crystal, space group, case, method, remark, result
CrTiTe₄, C2/m, -, r2SCAN+rVV10, -, magnetization M 0.4 Bohr magnetons per atom
amorphous Sc2O3, -, "H on O's site, mean over sites", hybrid DFT (HSE06), this method missed its lab check; a learned potential made the glass; only 2 of 6 sites gave a value, vertical transition level (0 → -1) relative to the valence band maximum 5.59 eV; energy separation from the vertical 0 → -1 level up to the conduction band edge 0.00 eV
FePt₂, Immm, -, DFT (r2SCAN), -, elastic stiffness constant C11 372 GPa; elastic stiffness constant C12 189 GPa; elastic stiffness constant C13 146 GPa; elastic stiffness constant C22 292 GPa; elastic stiffness constant C23 231 GPa; elastic stiffness constant C33 287 GPa
Be₃Hg₅S₆Se₂, P3m1, -, HISS, -, atomic volume 22 Å3/atom